Computed values

ordered MgTe0.5S0.5 [R3m, #160] (temperature: 300, grain: 20, mass of: S, mass: 127.6) was studied in Boltzmann equation in r²SCAN+rVV10, with S's mass set to 127.6, where its share of the lattice thermal conductivity that is tunnelling between modes at 300 K by the Boltzmann equation in r2SCAN, with one element's mass changed equals 0.53 %, its share of the heat-carrying phonons' scattering that is by four-phonon collisions at 300 K by the Boltzmann equation in r2SCAN, with one element's mass changed equals 15.0 %, its free path beyond which half of the heat is carried at 300 K by the Boltzmann equation in r2SCAN, with one element's mass changed equals 60.8 nm, its lattice thermal conductivity along a at 300 K by the Boltzmann equation in r2SCAN, with one element's mass changed equals 13.04 W/(m K), its lattice thermal conductivity along b at 300 K by the Boltzmann equation in r2SCAN, with one element's mass changed equals 13.04 W/(m K) and its lattice thermal conductivity along c at 300 K by the Boltzmann equation in r2SCAN, with one element's mass changed equals 10.78 W/(m K).
chalcopyrite As2MgSi [I-42d, #122] (temperature: 300, mass of: Si, mass: 116.2) was studied in Boltzmann equation in r²SCAN, with Si's mass set to 116.2, where its share of the lattice thermal conductivity that is tunnelling between modes at 300 K by the Boltzmann equation in r2SCAN, with one element's mass changed equals 0.84 %, its share of the heat-carrying phonons' scattering that is by four-phonon collisions at 300 K by the Boltzmann equation in r2SCAN, with one element's mass changed equals 7.4 %, its free path beyond which half of the heat is carried at 300 K by the Boltzmann equation in r2SCAN, with one element's mass changed equals 160.4 nm, its lattice thermal conductivity along a at 300 K by the Boltzmann equation in r2SCAN, with one element's mass changed equals 14.63 W/(m K), its lattice thermal conductivity along b at 300 K by the Boltzmann equation in r2SCAN, with one element's mass changed equals 14.63 W/(m K) and its lattice thermal conductivity along c at 300 K by the Boltzmann equation in r2SCAN, with one element's mass changed equals 16.01 W/(m K).
BeF6KY [P2_1/m, #11] (temperature: 300, mass of: K, mass: 9.8) was studied in Boltzmann equation in r²SCAN, with K's mass set to 9.8, where its share of the lattice thermal conductivity that is tunnelling between modes at 300 K by the Boltzmann equation in r2SCAN, with one element's mass changed equals 38.04 %, its share of the heat-carrying phonons' scattering that is by four-phonon collisions at 300 K by the Boltzmann equation in r2SCAN, with one element's mass changed equals 29.7 %, its free path beyond which half of the heat is carried at 300 K by the Boltzmann equation in r2SCAN, with one element's mass changed equals 2.4 nm, its lattice thermal conductivity along a at 300 K by the Boltzmann equation in r2SCAN, with one element's mass changed equals 1.35 W/(m K), its lattice thermal conductivity along b at 300 K by the Boltzmann equation in r2SCAN, with one element's mass changed equals 1.73 W/(m K) and its lattice thermal conductivity along c at 300 K by the Boltzmann equation in r2SCAN, with one element's mass changed equals 1.10 W/(m K).
Al2O5Sn [P-1, #2] (temperature: 300, grain: 20, mass of: Sn, mass: 28.1) was studied in Boltzmann equation in r²SCAN, with Sn's mass set to 28.1, where its share of the lattice thermal conductivity that is tunnelling between modes at 300 K by the Boltzmann equation in r2SCAN, with one element's mass changed equals 5.74 %, its share of the heat-carrying phonons' scattering that is by four-phonon collisions at 300 K by the Boltzmann equation in r2SCAN, with one element's mass changed equals 2.6 %, its free path beyond which half of the heat is carried at 300 K by the Boltzmann equation in r2SCAN, with one element's mass changed equals 83.2 nm, its lattice thermal conductivity along a at 300 K by the Boltzmann equation in r2SCAN, with one element's mass changed equals 17.07 W/(m K), its lattice thermal conductivity along b at 300 K by the Boltzmann equation in r2SCAN, with one element's mass changed equals 11.03 W/(m K) and its lattice thermal conductivity along c at 300 K by the Boltzmann equation in r2SCAN, with one element's mass changed equals 13.86 W/(m K).